Formula & Space group & Theory & Result \\
\hline
zinc germanium nitride (ZnGeN$_{2}$) & #160 & PBE & unit-cell volume (hexagonal axes) 145.6 Å³; number of formula units Z 3; volume per atom 12.13 Å³ \\
Al1 Ba1 Sb1 Se4 & #11 & r2SCAN+rVV10 & cell volume V (Z = 2) 412.9 Å³ \\